Simulation summary

| crystal | space group | system | theory | remark | result |
|---|---|---|---|---|---|
| Mg3InTe4 | R-3m | H interstitial (H_i) | DFT-r2SCAN | in a cell of 24 atoms | H–host binding energy for a single guest atom -0.95 eV; excess volume of the cell with one added H atom over the pristine cell 10.6 Å^3 |
| Y2Ni7 | R-3m | interstitial H | DFT-r2SCAN | - | H–host binding energy for a single guest atom 0.20 eV; excess volume of the cell with one added H atom over the pristine cell 3.2 Å^3; change in total magnetization of the cell upon insertion of one H atom -0.42 μB |
| TiNiSi-type MnNiSi | - | H interstitial (H_i) | DFT-r2SCAN | - | H–host binding energy for a single guest atom -0.65 eV; excess volume of the cell with one added H atom over the pristine cell 2.3 Å^3; change in total magnetization of the cell upon insertion of one H atom 0.22 μB; decrease in total magnetic moment on adding one H atom -0.22 μB |
| ordered PdIn0.5Al0.5 | P4/mmm | H interstitial (H_i) | DFT-r2SCAN | - | H–host binding energy for a single guest atom -0.91 eV; excess volume of the cell with one added H atom over the pristine cell 4.7 Å^3 |